rVV10 predicts that Mo3WSe4S4 in Cm has an energy of mixing ΔE_mix (reference states: Mo3WS8 and Mo3WSe8, both in space group Imm2) of -0.226 meV atom⁻¹.